Crystal & Symmetry & Method & Result \\
\hline
cubic RbCaF₃ & - & r2SCAN shifted to the HSE06 gap & n∞ 1.44; high-frequency dielectric constant 2.06; n at 589 nm 1.44; Abbe number 100; energy at which direct absorption first reaches 1 per micrometre 8.83 eV; calculated energy difference ΔE (absorption onset minus band gap) 0.15 eV \\
Cd₃O₂Cl₂ & P2₁/c & r2SCAN shifted to the HSE06 gap & n∞ 1.98; high-frequency dielectric constant 3.92; n at 589 nm 2.04; Δn (long-wavelength limit) 0.046; 589 nm birefringence 0.037; Abbe number 19 \\